{"formula": "Ca5Sn2As6", "sg": "Pbam", "case": "As vacancy, site 4h at 0.07 0.39 0.5, in the growth that favours it most", "xc": "r²SCAN+rVV10 with HSE06 band edges", "remark": "further charges may be stable", "formation energy at the VBM for charge state +1 [eV]": -0.08, "formation energy at the VBM for charge state 0 [eV]": 0.71}